Computed values

r2SCAN+rVV10 gives Ga6Te5Se (Cmc2_1) a magnetic moment of 0.00 μB per formula unit.